Simulation summary

Ho(OH)2Cl in P21/m
functional: r2SCAN+rVV10
Ho-projected mean phonon frequency: 131 1/cm
O-projected mean phonon frequency: 440 1/cm
H-projected mean phonon frequency: 1642 1/cm
Cl-projected mean phonon frequency: 169 1/cm

hexagonal Br1 O12 Sr5 V3 in P6_3/m
functional: r²SCAN
Sr-projected mean phonon frequency: 127 1/cm
V-projected mean phonon frequency: 425 1/cm
O-projected mean phonon frequency: 414 1/cm
Br-projected mean phonon frequency: 104 1/cm

monoclinic Li1 O8 in P2/m
functional: r2SCAN+rVV10
Li-projected mean phonon frequency: 299 1/cm
O-projected mean phonon frequency: 379 1/cm

monoclinic As3 Ge1 In1 Zn1 in Cm
functional: r2SCAN+rVV10
Zn-projected mean phonon frequency: 151 1/cm
In-projected mean phonon frequency: 124 1/cm
Ge-projected mean phonon frequency: 185 1/cm
As-projected mean phonon frequency: 177 1/cm

rhombohedral Ca1 La2 O6 Zr1 in R3
functional: r²SCAN
Ca-projected mean phonon frequency: 254 1/cm
La-projected mean phonon frequency: 128 1/cm
Zr-projected mean phonon frequency: 230 1/cm
O-projected mean phonon frequency: 368 1/cm

Cd4ZnTe5 in R3m
functional: r2SCAN+rVV10
Cd-projected mean phonon frequency: 97 1/cm
Zn-projected mean phonon frequency: 121 1/cm
Te-projected mean phonon frequency: 109 1/cm

orthorhombic O9 P2 U2 in Cmce
functional: r2SCAN+U
U-projected mean phonon frequency: 132 1/cm
P-projected mean phonon frequency: 647 1/cm
O-projected mean phonon frequency: 456 1/cm

cubic Cr1 Ge1 Ru2 in Fm-3m
functional: r²SCAN
arithmetic mean of the phonon frequencies: 209 1/cm
T_D derived from the average phonon frequency: 401 K
maximum phonon gap width Δω_max: 0 1/cm
E_ZPE: 38.9 meV atom⁻¹
specific heat c_v at 298 K: 0.279 kJ/(kg K)

Sr3IrO6 in R-3
functional: r²SCAN
Sr-projected mean phonon frequency: 147 1/cm
Ir-projected mean phonon frequency: 196 1/cm
O-projected mean phonon frequency: 402 1/cm

Pr2O2(CN2) in P-3m1
functional: r²SCAN
Pr-projected mean phonon frequency: 148 1/cm
C-projected mean phonon frequency: 844 1/cm
O-projected mean phonon frequency: 405 1/cm
N-projected mean phonon frequency: 541 1/cm

groutite (MnO(OH))
functional: r2SCAN+U
Mn-projected mean phonon frequency: 275 1/cm
O-projected mean phonon frequency: 452 1/cm
H-projected mean phonon frequency: 1608 1/cm

tetragonal Ga1 N4 P1 Zn2 in I-4
functional: r²SCAN
Zn-projected mean phonon frequency: 190 1/cm
Ga-projected mean phonon frequency: 245 1/cm
P-projected mean phonon frequency: 561 1/cm
N-projected mean phonon frequency: 627 1/cm

Cu2HgSnTe2S2 in Fmm2
functional: r2SCAN+rVV10
arithmetic mean of the phonon frequencies: 140 1/cm
T_D derived from the average phonon frequency: 269 K
maximum phonon gap width Δω_max: 23 1/cm
E_ZPE: 26.1 meV atom⁻¹
specific heat c_v at 298 K: 0.248 kJ/(kg K)

rhombohedral O6 Ru1 Sr3 in R-3
functional: r²SCAN
Sr-projected mean phonon frequency: 142 1/cm
Ru-projected mean phonon frequency: 262 1/cm
O-projected mean phonon frequency: 375 1/cm

Ca2GaNbO6 in P21/c
functional: r²SCAN
Ca-projected mean phonon frequency: 209 1/cm
Ga-projected mean phonon frequency: 230 1/cm
Nb-projected mean phonon frequency: 263 1/cm
O-projected mean phonon frequency: 423 1/cm

kieserite-type MnSeO4·H2O
functional: r2SCAN+U
Mn-projected mean phonon frequency: 184 1/cm
H-projected mean phonon frequency: 1689 1/cm
Se-projected mean phonon frequency: 335 1/cm
O-projected mean phonon frequency: 433 1/cm

orthorhombic Ca3 P1 Sb1 in Pnma
functional: r2SCAN+rVV10
Ca-projected mean phonon frequency: 160 1/cm
Sb-projected mean phonon frequency: 86 1/cm
P-projected mean phonon frequency: 245 1/cm

tetragonal Br1 Cl5 Cs2 Mo1 in I4mm
functional: r2SCAN+U+rVV10
Cs-projected mean phonon frequency: 57 1/cm
Mo-projected mean phonon frequency: 187 1/cm
Br-projected mean phonon frequency: 110 1/cm
Cl-projected mean phonon frequency: 167 1/cm

tetragonal As2 Na2 O1 Ti2 in I4/mmm
functional: r²SCAN
Na-projected mean phonon frequency: 156 1/cm
Ti-projected mean phonon frequency: 217 1/cm
As-projected mean phonon frequency: 149 1/cm
O-projected mean phonon frequency: 419 1/cm

Na3Eu(CO3)3 in Ama2
functional: r²SCAN
Na-projected mean phonon frequency: 181 1/cm
Eu-projected mean phonon frequency: 135 1/cm
C-projected mean phonon frequency: 1001 1/cm
O-projected mean phonon frequency: 491 1/cm

rhombohedral Br2 Ge1 Sc2 in R-3m
functional: r2SCAN+rVV10
arithmetic mean of the phonon frequencies: 160 1/cm
T_D derived from the average phonon frequency: 306 K
maximum phonon gap width Δω_max: 0 1/cm
E_ZPE: 29.7 meV atom⁻¹
specific heat c_v at 298 K: 0.366 kJ/(kg K)

orthorhombic Ca1 O2 in Immm
functional: r²SCAN
Ca-projected mean phonon frequency: 228 1/cm
O-projected mean phonon frequency: 379 1/cm

orthorhombic Ba2 Ge1 O4 in Pnma
functional: r²SCAN
Ba-projected mean phonon frequency: 96 1/cm
Ge-projected mean phonon frequency: 287 1/cm
O-projected mean phonon frequency: 388 1/cm

hexagonal La1 Pd1 Tl1 in P-62m
functional: r²SCAN
La-projected mean phonon frequency: 91 1/cm
Pd-projected mean phonon frequency: 89 1/cm
Tl-projected mean phonon frequency: 74 1/cm